We ran r2SCAN+rVV10 on LiInBr4 [P-42c] and found that its electron density-of-states effective mass is 0.50 mₑ, its effective density of states in the conduction band at 300 K is 8.9e+18 per cm³, its energy offset of the second conduction band from the first is 0.41 eV, its mh* is 3.1 mₑ, its hole density-of-states effective mass is 5.8 mₑ and its effective density of states at the valence band edge at 300 K is 3.5e+20 per cm³.
When WNbO4 [No. 65] is calculated with r2SCAN+U, the electron density-of-states effective mass is 2.0 mₑ, the effective density of states in the conduction band at 300 K is 6.9e+19 per cm³, the energy separation to the next conduction band of the same spin is 0.73 eV, the mh* is 1.5 mₑ, the hole density-of-states effective mass is 2.6 mₑ and the effective density of states at the valence band edge at 300 K is 1.1e+20 per cm³.
When BeS (beryllium sulfide) [No. 160] is calculated with r²SCAN, the electron density-of-states effective mass is 0.95 mₑ, the effective density of states in the conduction band at 300 K is 2.3e+19 per cm³, the energy offset of the second conduction band from the first is 0.08 eV, the mh* is 1.3 mₑ, the hole density-of-states effective mass is 1.8 mₑ and the effective density of states at the valence band edge at 300 K is 6.3e+19 per cm³.
When OsLi2Br6 [No. 162] is calculated with r2SCAN+rVV10, the electron density-of-states effective mass is 6.5 mₑ, the effective density of states in the conduction band at 300 K is 4.2e+20 per cm³, the energy separation to the next conduction band of the same spin is 0.02 eV, the mh* is 8.9 mₑ, the hole density-of-states effective mass is 11 mₑ and the effective density of states at the valence band edge at 300 K is 8.6e+20 per cm³.
We ran r2SCAN+U on TiP3O9 (titanium(III) metaphosphate) [No. 9] and found that its electron density-of-states effective mass is 4.6 mₑ, its effective density of states in the conduction band at 300 K is 2.5e+20 per cm³, its energy separation to the next conduction band of the same spin is 0.03 eV, its absolute energy difference between the majority- and minority-spin conduction band edges is 0.66 eV, its mh* is 27 mₑ and its hole density-of-states effective mass is 12 mₑ.
When TaP2O8 [No. 62] is calculated with r²SCAN, the electron density-of-states effective mass is 6.8 mₑ, the effective density of states in the conduction band at 300 K is 4.5e+20 per cm³, the energy separation to the next conduction band of the same spin is 0.00 eV, the absolute energy difference between the majority- and minority-spin conduction band edges is 3.49 eV, the mh* is 7.1 mₑ and the hole density-of-states effective mass is 5.5 mₑ.
When U3CdCs2S8 [No. 160] is calculated with r2SCAN+rVV10, the electron density-of-states effective mass is 4.5 mₑ, the effective density of states in the conduction band at 300 K is 2.4e+20 per cm³, the energy separation to the next conduction band of the same spin is 0.03 eV, the absolute energy difference between the majority- and minority-spin conduction band edges is 0.86 eV, the mh* is 21 mₑ and the hole density-of-states effective mass is 10 mₑ.
When ThNa2K2Se4 [No. 12] is calculated with r2SCAN+rVV10, the electron density-of-states effective mass is 2.4 mₑ, the effective density of states in the conduction band at 300 K is 9.1e+19 per cm³, the energy offset of the second conduction band from the first is 0.29 eV, the mh* is 2.1 mₑ, the hole density-of-states effective mass is 3.6 mₑ and the effective density of states at the valence band edge at 300 K is 1.7e+20 per cm³.
We ran r2SCAN+U+rVV10 on RbKCoCl4 [P21/m] and found that its electron density-of-states effective mass is 15 mₑ, its effective density of states in the conduction band at 300 K is 1.5e+21 per cm³, its energy separation to the next conduction band of the same spin is 0.00 eV, its mh* is 11 mₑ, its hole density-of-states effective mass is 10 mₑ and its effective density of states at the valence band edge at 300 K is 8.3e+20 per cm³.
When SnMn2HgCl8 [No. 10] is calculated with r2SCAN+U+rVV10, the electron density-of-states effective mass is 1.3 mₑ, the effective density of states in the conduction band at 300 K is 3.8e+19 per cm³, the energy separation to the next conduction band of the same spin is 0.09 eV, the mh* is 1.5 mₑ, the hole density-of-states effective mass is 2.0 mₑ and the effective density of states at the valence band edge at 300 K is 7e+19 per cm³.
We ran r2SCAN+rVV10 on C4H7NO4 (aspartic acid) [No. 4] and found that its electron density-of-states effective mass is 5.8 mₑ, its effective density of states in the conduction band at 300 K is 3.5e+20 per cm³, its energy offset of the second conduction band from the first is 0.24 eV, its mh* is 2.2 mₑ, its hole density-of-states effective mass is 3.4 mₑ and its effective density of states at the valence band edge at 300 K is 1.6e+20 per cm³.
We ran r²SCAN on WAc6O12 [No. 148] and found that its electron density-of-states effective mass is 12 mₑ, its effective density of states in the conduction band at 300 K is 1e+21 per cm³, its energy offset of the second conduction band from the first is 0.06 eV, its mh* is 5.9 mₑ, its hole density-of-states effective mass is 14 mₑ and its effective density of states at the valence band edge at 300 K is 1.3e+21 per cm³.
When AgCs6Cl5 [No. 12] is calculated with r2SCAN+rVV10, the electron density-of-states effective mass is 1.3 mₑ, the effective density of states in the conduction band at 300 K is 3.7e+19 per cm³, the energy offset of the second conduction band from the first is 0.20 eV, the mh* is 9.5 mₑ, the hole density-of-states effective mass is 9.5 mₑ and the effective density of states at the valence band edge at 300 K is 7.4e+20 per cm³.
When Na4Pu3AsS8 [R-3m] is calculated with r²SCAN, the electron density-of-states effective mass is 15 mₑ, the effective density of states in the conduction band at 300 K is 1.5e+21 per cm³, the energy separation to the next conduction band of the same spin is 0.00 eV, the absolute energy difference between the majority- and minority-spin conduction band edges is 0.15 eV, the hole density-of-states effective mass is 19 mₑ and the effective density of states at the valence band edge at 300 K is 2.1e+21 per cm³.
We ran r²SCAN on Ba2Mg2GeSi [P-6m2] and found that its electron density-of-states effective mass is 0.84 mₑ, its effective density of states in the conduction band at 300 K is 1.9e+19 per cm³, its energy offset of the second conduction band from the first is 0.05 eV, its mh* is 0.30 mₑ, its hole density-of-states effective mass is 0.49 mₑ and its effective density of states at the valence band edge at 300 K is 8.7e+18 per cm³.
We ran r²SCAN on SrZrF6 [Fm-3m] and found that its electron density-of-states effective mass is 14 mₑ, its effective density of states in the conduction band at 300 K is 1.4e+21 per cm³, its energy offset of the second conduction band from the first is 0.00 eV, its mh* is 7.9 mₑ, its hole density-of-states effective mass is 25 mₑ and its effective density of states at the valence band edge at 300 K is 3.2e+21 per cm³.
We ran r²SCAN on monoclinic samarium oxymolybdate and found that its electron density-of-states effective mass is 11 mₑ, its effective density of states in the conduction band at 300 K is 9.7e+20 per cm³, its energy offset of the second conduction band from the first is 0.00 eV, its mh* is 2.5 mₑ, its hole density-of-states effective mass is 5.9 mₑ and its effective density of states at the valence band edge at 300 K is 3.6e+20 per cm³.
When warwickite-type MgGaO4B is calculated with r²SCAN, the electron density-of-states effective mass is 0.43 mₑ, the effective density of states in the conduction band at 300 K is 7.1e+18 per cm³, the energy offset of the second conduction band from the first is 1.38 eV, the mh* is 2.5 mₑ, the hole density-of-states effective mass is 5.3 mₑ and the effective density of states at the valence band edge at 300 K is 3.1e+20 per cm³.
We ran r2SCAN+rVV10 on C34H30N4O2 [P-1] and found that its electron density-of-states effective mass is 9.0 mₑ, its effective density of states in the conduction band at 300 K is 6.8e+20 per cm³, its energy offset of the second conduction band from the first is 0.04 eV, its mh* is 5.3 mₑ, its hole density-of-states effective mass is 4.4 mₑ and its effective density of states at the valence band edge at 300 K is 2.3e+20 per cm³.
When C17H12O4 [P-1] is calculated with r2SCAN+rVV10, the electron density-of-states effective mass is 7.8 mₑ, the effective density of states in the conduction band at 300 K is 5.5e+20 per cm³, the energy offset of the second conduction band from the first is 0.01 eV, the mh* is 3.5 mₑ, the hole density-of-states effective mass is 4.1 mₑ and the effective density of states at the valence band edge at 300 K is 2.1e+20 per cm³.
When Ru2Si3 (ruthenium sesquisilicide) [No. 60] is calculated with r²SCAN, the electron density-of-states effective mass is 1.7 mₑ, the effective density of states in the conduction band at 300 K is 5.5e+19 per cm³, the energy offset of the second conduction band from the first is 0.00 eV, the mh* is 0.30 mₑ, the hole density-of-states effective mass is 0.34 mₑ and the effective density of states at the valence band edge at 300 K is 5e+18 per cm³. In experiments on it, the hole mass is 7.5 m_e (orthorhombic, derived from temperature dependence of transport, Hall mobility and Seebeck).
We ran r2SCAN+rVV10 on C20H8CoN6S8 [No. 2] and found that its electron density-of-states effective mass is 5.7 mₑ, its effective density of states in the conduction band at 300 K is 3.4e+20 per cm³, its energy separation to the next conduction band of the same spin is 0.08 eV, its absolute energy difference between the majority- and minority-spin conduction band edges is 0.08 eV, its mh* is 11 mₑ and its hole density-of-states effective mass is 6.1 mₑ.
When PaGeO4Cl [No. 12] is calculated with r²SCAN, the electron density-of-states effective mass is 30 mₑ, the effective density of states in the conduction band at 300 K is 4.2e+21 per cm³, the energy offset of the second conduction band from the first is 0.00 eV, the mh* is 1.9 mₑ, the hole density-of-states effective mass is 9.4 mₑ and the effective density of states at the valence band edge at 300 K is 7.2e+20 per cm³.
We ran r2SCAN+rVV10 on C8H7CoN3O2S2 [No. 2] and found that its electron density-of-states effective mass is 14 mₑ, its effective density of states in the conduction band at 300 K is 1.3e+21 per cm³, its energy separation to the next conduction band of the same spin is 0.07 eV, its mh* is 5.4 mₑ, its in-plane effective mass of holes is 3.6 mₑ and its hole density-of-states effective mass is 7.2 mₑ.